Computed values

## hexagonal Ag<sub>6</sub>La<sub>2</sub>Y (P6/mmm)
r²SCAN results
width of hyperbolic range: 0.00 eV
mean interband ε2 from 800 to 2500 nm: 40

## orthorhombic GaPdPt<sub>3</sub> (Cmcm)
r²SCAN results
width of hyperbolic range: 0.00 eV
mean interband ε2 from 800 to 2500 nm: 60

## orthorhombic InMg<sub>6</sub>Pd<sub>2</sub> (Immm)
r²SCAN results
width of hyperbolic range: 0.00 eV
mean interband ε2 from 800 to 2500 nm: 59